Within PET-OMAD-S (machine-learned potential), InAlSb<sub>2</sub> (R3m, no. 160) is found to have a volume of the unit cell (hexagonal axes) of 381.0 Å³ and a number of formula units Z of 3.

Hg<sub>2</sub>SeTe (P-4m2, no. 115) was studied in DFT (PBEsol), where its unit cell volume equals 129.8 Å³ and its number of formula units Z equals 1.